Computed values

1. HfSn (P213): r²SCAN unit cell volume (Z = 4) 179.7 Å³
2. Mg2SnGeN4 (I-42m): r²SCAN volume of the conventional unit cell 203.4 Å³, number of atoms in the cell 16
3. SbAs3 (R-3m, No. 166): PBE volume of the unit cell (hexagonal axes) 609.3 Å³, number of atoms in the cell 24
4. B2S3 (R-3): optB86b-vdW volume of the unit cell (hexagonal axes, Z = 6) 534.3 Å³
5. Ru2GeSb (Pmc21, No. 26): r²SCAN cell volume (Z = 2) 132.8 Å³, volume per atom 16.60 Å³
6. cubic MgO2: PBE0 conventional cell volume (Z = 4) 112.9 Å³
7. SrAgBi (P63/mmc): PBEsol volume of the conventional unit cell (Z = 2) 174.2 Å³, volume per atom 29.03 Å³
8. Ag2HgGeS2Se2 (Fmm2, No. 42): r²SCAN unit cell volume 794.6 Å³, number of formula units Z 4
9. Al2Si (P21/m): r²SCAN unit cell volume 1277 Å³, number of formula units Z 24
10. Rb4Ge(P2S6)2 (C2/c, No. 15): r²SCAN volume of the unit cell (Z = 4) 2394 Å³
11. Ag6Au2Te3Se (R3, No. 146): PBEsol unit cell volume (hexagonal axes) 845.1 Å³, number of formula units Z 3
12. intermetallic NdNiRu (Imma, No. 74): r²SCAN unit cell volume 206.8 Å³, number of atoms in the cell 12, volume per atom 17.23 Å³
13. Ge5S4Se6 (P-3m1, No. 164): LDA unit cell volume 303.9 Å³, number of formula units Z 1
14. calcium lutetium scandium oxide (CaLuScO4) (Pmc21, No. 26): r²SCAN volume of the conventional unit cell 174.6 Å³, number of formula units Z 2
15. Sr3Sc2O5Br2 (I4/mmm, No. 139): r2SCAN+rVV10 cell volume V 418.3 Å³, number of atoms in the cell 24
16. intermetallic Zr3Co2CuAl3 (P-62m, No. 189): r²SCAN unit-cell volume 144.6 Å³, number of atoms in the cell 9
17. SnGe3Se4 (Pm): PBEsol unit cell volume 185.9 Å³, number of atoms in the cell 8
18. BaSr2CoSi2O8 (P-3m1, No. 164): r2SCAN+rVV10 unit cell volume (14 atoms) 182.1 Å³
19. InAl3PSb3 (Pmm2, No. 25): PBEsol unit-cell volume (8 atoms) 224.0 Å³
20. CdSiCTe (R3m, No. 160): PET-OMat-S (machine-learned potential) volume of the conventional unit cell (hexagonal axes) 273.7 Å³, number of formula units Z 3
21. palladium aluminum lead bromide (Pd3AlPb2Br2) (Imm2, No. 44): rev-vdW-DF2 volume of the conventional unit cell (Z = 2) 390.3 Å³
22. wurtzite SiC: WC unit-cell volume (4 atoms) 41.61 Å³
23. Ge2ZrNbO6 (Amm2, No. 38): MACE-MPA-0 (machine-learned potential) unit-cell volume (20 atoms) 290.5 Å³
24. Nowotny–Juza LiZnN: PBE unit cell volume 119.5 Å³, number of formula units Z 4
25. α-Ta2C (P-3m1): SevenNet-0 (machine-learned potential) cell volume (3 atoms) 42.08 Å³, volume per atom 14.03 Å³
26. lanthanum gallium telluride (La2GaTe) (P4/mmm, No. 123): HISS unit cell volume (Z = 1) 131.0 Å³
27. sodium gallium oxide (Na3GaO3) (C2/m, No. 12): MACE-MPA-0+D3(BJ) (machine-learned potential) cell volume V (28 atoms) 379.2 Å³
28. MoSe2S2 (R-3, No. 148): r²SCAN unit cell volume (hexagonal axes) 1185 Å³, number of formula units Z 9
29. In3Se4S (Cm, No. 8): r2SCAN+rVV10 volume of the conventional unit cell (Z = 6) 1295 Å³
30. iridium boride (IrB4) (R-3m, No. 166): HISS+SOC unit cell volume (hexagonal axes, 15 atoms) 123.1 Å³
31. Sn3BiSbSe6 (P312, No. 149): LDA unit-cell volume (Z = 1) 303.6 Å³
32. intermetallic Pd6CuGa2 (P42/mnm, No. 136): r²SCAN unit-cell volume 256.5 Å³, number of atoms in the cell 18, volume per atom 14.25 Å³